First-principles data

YPb3S4 in Pm-3m by PBEsol -> cell volume per atom 24.6 Å^3/atom
BaSi6ON8 in Imm2 by r2SCAN -> D_calc 3.77 g/cm³, energy above the lowest-energy combination of other phases -9 meV/atom, E_coh 5.99 eV per atom
NaSr2Sb in Fm-3m by r2SCAN+rVV10 -> D_calc 3.92 g/cm³, energy above the lowest-energy combination of other phases 222 meV/atom, E_coh 2.55 eV per atom, DOS at E_F 0.31 per eV per atom
NaTmTi2O6 in Pmn2_1 by r2SCAN+rVV10 -> cell volume per atom 10.7 Å^3/atom